DFT results

According to r2SCAN+rVV10, HgNO3 (No. 4) has a total magnetic moment per atom of 0.00 μB/atom.